DFT results

Crystal & Symmetry & Case & Functional & Remark & Result \\
\hline
Hf4Ru3Ir & I4/mmm & - & r²SCAN & - & calculated band gap 0.00 eV \\
monoclinic TiInCu3Se4 & P2_1/m, no. 11 & - & r²SCAN & - & energy above hull 105 meV/atom; cohesive energy 3.78 eV/atom; density 5.37 g/cm³ \\
K2Zn(SeO3)2 & R-3m & - & r²SCAN & - & electrons per atom (filled shells, O 2p) 5.0; band centre from the valence band top (filled shells, O 2p) -2.34 eV \\
L12 CuNi3 & - & pair of Cu_Ni and Ni_Cu antisite defects, charge: 0 & r²SCAN & - & energy to exchange two nearby atoms -0.13 eV \\
tetragonal HfSiO4 & I4_1/amd, no. 141 & +2% equibiaxial strain in (100), other strain components zero & PBEsol & - & energy relative to the unstrained cell 15.40 meV/atom; mean in-plane stress, positive in tension 10.91 GPa \\
(0 0 1) tetragonal AlHg2AgSe4 surface & I-42m, no. 121 & terminated by a half-occupied layer of Hg, with 2 Se beneath & r²SCAN+rVV10 & - & surface energy 0.25 J/m2 \\
K2MoBr4Cl2 & C2/m & - & r²SCAN+U+rVV10 shifted to the HSE06 gap & - & calculated onset above band gap 0.39 eV; onset of direct absorption at 10 per μm 2.19 eV; direct absorption at 589 nm 4.7 per μm; efficiency of an ideal solar cell 0.5 μm thick by direct absorption 19.4 % \\
(1 1 0) tetragonal BeHgSe2 surface & I-42d, no. 122 & Se-terminated, with HgBe beneath, from the bulk band edges & HSE06 & - & surface electron affinity 4.19 eV \\
cubic SnNb6Ta & Pm-3, no. 200 & - & r²SCAN & - & permittivity at 633 nm (ε1) -3.9; permittivity at 633 nm (ε2) 27 \\
glassy BSiAlON (25 at.% B, 7.4 at.% Si, 6.7 at.% Al, 57.8 at.% O and 3 at.% N) & - & - & r²SCAN & a learned potential made the glass & static dielectric constant 4.04 \\
PtAgB2F8 & P-3m1 & - & PBEsol & - & density of states within about 0.4 eV of the Fermi level 0.561 states/eV per atom \\
orthorhombic AlRb3As2 & Ibam, no. 72 & - & r²SCAN+rVV10 & - & energy above hull 10 meV/atom; cohesive energy 2.70 eV/atom; density 3.57 g/cm³ \\
trigonal ZnCdMgO3 & P3m1, no. 156 & -1.5% equibiaxial strain in (0001), other strain components zero & LDA (VWN) & - & calculated band gap 0.55 eV \\
PdSn4 contact on GaN(000-1) & - & - & r²SCAN & - & interface energy 1.18 J/m² \\
rhombohedral MnCs4F6 & R-3c, no. 167 & - & r²SCANh & the magnetic order is undecided & magnetic moment 0.45 μB/atom \\
orthorhombic CuYBaTe3 & Cmcm, no. 63 & - & r²SCAN with spin–orbit coupling & The undoped crystal's own electrons and holes change the coefficient by 10 μV/K or more up to 10¹⁸ per cm³ at 600 K and up to 10¹⁹ at 900 K, and the second set's often at heavier doping and lower temperature too. Those values hang on the gap, and on giving electrons and holes the same relaxation time. r2SCAN usually makes a gap too narrow. HSE06 gives these bands a gap of 0.90 eV & undoped Seebeck coefficient (a, 300 K) 2 μV/K; undoped Seebeck coefficient (a, 600 K) -90 μV/K; undoped Seebeck coefficient (a, 900 K) -108 μV/K; undoped Seebeck coefficient (b, 600 K) -33 μV/K; undoped Seebeck coefficient (b, 900 K) -26 μV/K \\
monoclinic Hf6C2ON3 & C2/m, no. 12 & - & r²SCAN & - & width of hyperbolic range 0.00 eV; mean interband ε2 from 800 to 2500 nm 45 \\
monoclinic LaRbCs2F6 & P2_1/c, no. 14 & - & r²SCAN & - & electrons per atom (filled shells, La 4f) 0.2; band centre from the valence band top (filled shells, La 4f) -0.43 eV; electrons per atom (filled shells, F 2p) 5.7; band centre from the valence band top (filled shells, F 2p) -0.60 eV \\
monoclinic NbHfSiGe & P2_1/m, no. 11 & - & r²SCAN & - & density 9.243 g/cm³; mean distance to the nearest neighbour 2.568 Å; lattice constant a 5.166 Å; lattice constant b 3.732 Å; lattice constant c 7.381 Å; β of the conventional cell 110.0 ° \\
Cs2ZnV3F12 & R-3m & - & r²SCAN+U & - & states at the Fermi level 0.26 per eV per atom \\
tetragonal Y5GeTe4 & I4/m, no. 87 & - & r²SCAN+rVV10, for the best-conducting or the mean polarisation & - & energy of the lowest plasmon for the best-conducting or the mean polarisation 1.49 eV \\
monoclinic Cr2VTiN4 & P2/m, no. 10 & - & PBEsol & doubtful: it relaxed to a cell whose proportions differ from the given one's by over 8% & formation energy -1.08 eV/atom \\
MgRhNi2C & P4/mmm & - & HSE06 & - & density of states within about 0.2 eV of the Fermi level 0.330 states/eV per atom \\
Pr2USe5 & Pnma & - & r²SCAN+rVV10 & - & net moment without 4f moments 0.00 μB per formula unit \\